DFT results

When CuNiPtSc (space group Pmmm, no. 47) is calculated with PBEsol+DMFT, the Sommerfeld parameter γ is 2.652 mJ/(mol K²).
When Cu3Au2Zn6 (space group Imm2) is calculated with r²SCAN, the E above hull is 65 meV atom⁻¹, the cohesive energy per atom is 2.58 eV atom⁻¹, the DOS(EF) is 0.23 per eV per atom, the unrenormalised electronic heat capacity coefficient is 5.9 mJ/(mol K²), the crystal density is 10.33 g/cm3 and the formation energy with SOC is -0.102 eV atom⁻¹.
We ran r2SCAN+rVV10 on GaKGeTe3 (space group Cmcm, no. 63) and found that its E above hull is 39 meV atom⁻¹, its cohesive energy per atom is 3.13 eV atom⁻¹, its DOS(EF) is 0.019 per eV per atom, its unrenormalised electronic heat capacity coefficient is 0.24 mJ/(mol K²), its crystal density is 5.02 g/cm3 and its formation energy with SOC is -0.536 eV atom⁻¹.
We ran r²SCAN on ZnAgPS4 (space group Pna21, no. 33) and found that its S_vib(50 K) is 29.4 J/(mol K), its S_vib(100 K) is 75.6 J/(mol K), its S_vib(200 K) is 153.3 J/(mol K), its S_vib(298 K) is 210.7 J/(mol K), its S_vib(600 K) is 324.1 J/(mol K) and its S_vib(1000 K) is 410.9 J/(mol K).
When Ta6S (C2/c) is measured, the density is 15.21 g/cm³ (directly measured density). We ran r²SCAN on Ta6S (space group C2/c, no. 15) and found that its E above hull is 0.0 meV atom⁻¹, its cohesive energy per atom is 7.56 eV atom⁻¹, its DOS(EF) is 0.55 per eV per atom, its unrenormalised electronic heat capacity coefficient is 9.10 mJ/(mol K²), its crystal density is 15.14 g/cm3 and its formation energy with SOC is -0.332 eV atom⁻¹.
In the lab, ZrO2 (tetragonal, P42/nmc) at ambient pressure shows a linear thermal expansion coefficient of 10.5 10⁻⁶/K (273 to 1273 K), a linear thermal expansion coefficient of 10 10⁻⁶/K (ceramic, yttria-stabilised (Y-TZP)), a linear thermal expansion coefficient of 11.4 10⁻⁶/K (along c, yttria-stabilised) and a heat capacity of 51.6 J/(mol K) (ceramic, 298 K). We ran r²SCAN on t-ZrO2 (at 5 GPa) and found that its minimum optical phonon frequency ω_min at the Γ point (imaginary modes negative) is 134.4 cm-1, its orientation-averaged linear thermal expansion coefficient αL(300 K) is 8.303 ppm/K, its linear thermal expansion coefficient perpendicular to the c axis at 300 K is 7.417 ppm/K, its linear thermal expansion coefficient parallel to the c axis at 300 K is 10.07 ppm/K, its Grüneisen coefficient at a temperature of 300 K is 1.880 and its heat capacity Cp at 300 K is 56.49 J/(mol K).
When Ta3Ti2B6 (space group Cmmm, no. 65) is calculated with PBEsol+DMFT at 600 K with a fixed double counting, the percentage of magnetic-ion-derived states at the poorer edge of the DMFT gap Eg, reported as 0 if Eg is zero or set by a wide band is 0.00 % and the electronic heat capacity coefficient by DMFT is 5.16 mJ/(mol K²).
We ran r²SCAN on Pd4TiZrHfAs4 (space group Pm, no. 6) and found that its S_vib(50 K) is 40 J/(mol K), its S_vib(100 K) is 132 J/(mol K), its S_vib(200 K) is 284 J/(mol K), its S_vib(298 K) is 385 J/(mol K), its S_vib(600 K) is 571 J/(mol K) and its S_vib(1000 K) is 710 J/(mol K).
We ran r2SCAN+rVV10 on Al39.7Si4.9O27.7N27.7 glass (remark: a learned potential made the glass) and found that its phonon entropy Sph (T = 300 K) is 1.43 k_B per atom and its energy of zero-point motion is 95.3 meV atom⁻¹.
We ran r²SCAN on CuScZrSe4 (space group Imma) and found that its E above hull is 0.0 meV atom⁻¹, its cohesive energy per atom is 4.82 eV atom⁻¹, its DOS(EF) is 0.015 per eV per atom, its unrenormalised electronic heat capacity coefficient is 0.28 mJ/(mol K²) and its crystal density is 5.25 g/cm3.
We ran PBEsol+DMFT on InV2(110) (space group I4/mmm, no. 139) (4.5 Å thick) and found that its Sommerfeld parameter γ is 11.706 mJ/(mol K²).
When Cu2Sr2S3 (space group C2/m, no. 12) is calculated with r²SCAN, the S_vib(50 K) is 29.4 J/(mol K), the S_vib(100 K) is 88.2 J/(mol K), the S_vib(200 K) is 181.3 J/(mol K), the S_vib(298 K) is 244.3 J/(mol K), the S_vib(600 K) is 362.6 J/(mol K) and the S_vib(1000 K) is 450.8 J/(mol K).
When RuHgCu2Se4 (space group P21, no. 4) is calculated with PET-MAD, harmonic, at constant volume, on a structure that the potential relaxed and DFT didn't, the constant-volume heat capacity CV at 298 K (MLIP, harmonic approximation) is 190.4 J/(mol K).
When Na5AmO6 (space group C2/m) is calculated with r²SCAN, the S_vib(50 K) is 18 J/(mol K), the S_vib(100 K) is 65 J/(mol K), the S_vib(200 K) is 174 J/(mol K), the S_vib(298 K) is 265 J/(mol K), the S_vib(600 K) is 452 J/(mol K) and the S_vib(1000 K) is 601 J/(mol K).
When WTi2 (space group I4/mmm, no. 139) is calculated with PBEsol+DMFT, the Sommerfeld parameter γ is 14.721 mJ/(mol K²).
When Zn2Au3Sr (space group P6/mmm, no. 191) is calculated with r²SCAN, the E above hull is 54 meV atom⁻¹, the cohesive energy per atom is 3.00 eV atom⁻¹, the DOS(EF) is 0.33 per eV per atom, the unrenormalised electronic heat capacity coefficient is 4.62 mJ/(mol K²), the crystal density is 11.11 g/cm3 and the formation energy with SOC is -0.514 eV atom⁻¹.